{"compound": "MgFe₄O₅", "space_group": "P-1", "method": "r²SCAN+U", "ΔEf [eV per atom]": -1.74}
{"compound": "Y₅C₂I₉", "space_group": "P2₁/c", "method": "r²SCAN+rVV10", "ΔEf [eV per atom]": -1.43}
{"compound": "NbRuGa", "space_group": "P6₃/mmc", "method": "DFT-r2SCAN", "ΔEf [eV per atom]": -0.40}
{"compound": "Hf₂Zr₇Rh₂", "space_group": "C2/m", "method": "DFT-r2SCAN", "ΔEf [eV per atom]": -0.23}
{"compound": "NaNpO₄", "space_group": "Cmmm", "method": "DFT-r2SCAN", "ΔEf [eV per atom]": -2.54}
{"compound": "Ca₄SiGe₃", "space_group": "Cm", "method": "r²SCAN+D3(BJ)+SOC", "remark": "doubtful: it includes the strain energy of another functional's geometry", "ΔEf [eV per atom]": -0.75}
{"compound": "Hf₂Ti₂CN", "space_group": "Pm", "method": "DFT-r2SCAN", "ΔEf [eV per atom]": -1.06}
{"compound": "SrZnSn", "space_group": "P6₃/mmc", "method": "DFT-PBEsol", "ΔEf [eV per atom]": -0.54}
{"compound": "GdMnO3", "space_group": "Pnma", "method": "PBE0", "ΔEf [eV per atom]": -2.81}
{"compound": "FeB-type lanthanum monosilicide", "experiment": "formation enthalpy -130 kJ/mol (298 K)", "method": "DFT-PBE", "ΔEf [eV per atom]": -0.74}
{"compound": "TaRuAs", "space_group": "F-43m", "method": "DFT-r2SCAN", "ΔEf [eV per atom]": -0.53}
{"compound": "AgAl", "space_group": "P2₁/m", "method": "DFT-r2SCAN", "ΔEf [eV per atom]": -0.02}
{"compound": "C₁₄H₁₈O₇", "space_group": "P2₁", "method": "r²SCAN+rVV10", "ΔEf [eV per atom]": -0.39}
{"compound": "BaAuSF", "space_group": "Cmme", "method": "DFT-r2SCAN", "ΔEf [eV per atom]": -2.28}
{"compound": "Cs₃ScCl₆", "space_group": "C2/c", "method": "r²SCAN+rVV10", "ΔEf [eV per atom]": -2.50}
{"compound": "V₄MnGa", "space_group": "P4/mmm", "method": "DFT-r2SCAN", "ΔEf [eV per atom]": -0.17}
{"compound": "RbK₃Zn₂Sn₂", "space_group": "Pm", "method": "DFT-r2SCAN", "ΔEf [eV per atom]": -0.24}
{"compound": "GeSSe", "space_group": "Cc", "method": "DFT-PBEsol", "ΔEf [eV per atom]": -0.28}
{"compound": "ZrTiPd₂Si₂", "space_group": "P-4m2", "method": "DFT-PBEsol", "ΔEf [eV per atom]": -0.75}
{"compound": "NaTaW3O12", "space_group": "C2", "method": "DFT-HSE06", "ΔEf [eV per atom]": -2.29}
{"compound": "InAlS₂", "space_group": "I4/mcm", "method": "SCAN+rVV10", "remark": "doubtful: it includes the strain energy of another functional's geometry", "ΔEf [eV per atom]": -1.05}
{"compound": "Sn5Ge3O8", "space_group": "P4mm", "method": "rev-vdW-DF2", "ΔEf [eV per atom]": -1.35}
{"compound": "Ga₄Te₃SSe₂", "space_group": "Cm", "method": "DFT-r2SCAN", "ΔEf [eV per atom]": -0.53}
{"compound": "Ru₂CuPtO₈", "space_group": "Immm", "method": "DFT-r2SCAN", "ΔEf [eV per atom]": -0.89}
{"compound": "Li₄Ho₃YS₈", "space_group": "R-3m", "method": "DFT-r2SCAN", "ΔEf [eV per atom]": -2.13}
{"compound": "Rh2Si", "space_group": "Pnma", "method": "vdW-DF3-opt2", "ΔEf [eV per atom]": -0.70}
{"compound": "A15 Mo3Sn", "space_group": "Pm-3n", "method": "DFT-HSE06", "ΔEf [eV per atom]": 0.06}
{"compound": "TiRuGe", "space_group": "P-6m2", "method": "RPA@r²SCAN", "ΔEf [eV per atom]": -0.48}
{"compound": "NaIn(TeO₃)₂", "space_group": "Pbca", "method": "DFT-PBEsol", "ΔEf [eV per atom]": -1.38}
{"compound": "Ba₂WF₈", "space_group": "C2/m", "method": "r²SCAN+U", "ΔEf [eV per atom]": -3.54}
{"compound": "Ti₂TaGe₂Si₄", "space_group": "C222", "method": "DFT-r2SCAN", "ΔEf [eV per atom]": -0.43}
{"compound": "La2Rh4IrB4", "space_group": "Fmmm", "method": "DFT-r2SCAN", "ΔEf [eV per atom]": -0.78}